Computed values

Mg2Ga9Sn [P4/mmm]
functional: r²SCAN
CIE 1976 lightness: 96
a* coordinate in CIELAB color space: 0.00
colour coordinate b*: 0.00
CIELAB chroma C*: 0.00

ordered Mg$_{0.5}$Cd$_{0.5}$Te [Amm2], +3% uniaxial strain along [010]
functional: r²SCAN
strong optical absorption onset E$_{onset}$ at 10 μm⁻¹: 2.805 eV
spectral reflectance at 589 nm: 22.56 %
real refractive index (589 nm): 2.797
k (589 nm): 0.174
real refractive index (193 nm): 1.720
k (193 nm): 2.487

Ba₂Ca₂SeSTe₂ [P1̄], 2:2 superlattice
functional: r²SCAN
D$_{calc}$: 4.458 g/cm^3
mean distance to the closest neighbouring atom: 3.098 Å
cell length a: 7.909 Å
lattice parameter b: 7.911 Å
c: 9.093 Å
average nearest-neighbor distance around Se (CN = 6): 3.171 Å

C$_{14}$H$_{14}$CoO$_7$ [C2/c]
functional: r2SCAN+rVV10
average electron effective mass: 37.00 m₀

Al$_6$Co$_6$Ti [Immm]
functional: r²SCAN
E$_f$: -0.37 eV/atom

CuAg$_3$F$_6$ [P2$_1$/c]
functional: r2SCAN+U
total magnetic moment per atom: 0.00 μB per atom

ScYLa$_2$S$_4$ [P2/m]
functional: r²SCAN
modulus of rigidity (G): 46.3 GPa
Young's modulus of elasticity: 119 GPa
Poisson's ratio σ: 0.28
D$_{calc}$: 5.02 g/cm^3
bulk modulus (K): 91.1 GPa
elastic anisotropy (universal index): 2.2

VSBr [I-4m2]
functional: r²SCAN
bulk modulus K: 39 GPa

α-quartz SiO$_2$ [P3$_2$21], F$_{O}$–H$_{i}$ pair
functional: HSE
remark: shallow levels aren't counted
highest stable charge state q$_{max}$: 2 e
min. stable charge state: -2 e

Fe2Pd9Bi [I4/mmm], at 10 GPa
functional: GGA-PBEsol
remark: not the ground state
total magnetic moment per atom: 0.73 μB per atom

Fe$_5$As [Cmmm]
functional: r²SCAN
imaginary part of the dielectric constant due to interband transitions at 0.5 eV: 71
imaginary part of the dielectric constant due to interband transitions at 0.75 eV: 43
imaginary part of the dielectric constant due to interband transitions at 1 eV: 35
imaginary part of the dielectric constant due to interband transitions at 1.25 eV: 29
imaginary part of the dielectric constant due to interband transitions at 1.5 eV: 27
imaginary part of the dielectric constant due to interband transitions at 2 eV: 20

Cs3KSe4 [Immm]
functional: r2SCAN+rVV10
energy spacing of the two uppermost valence bands: 0.06 eV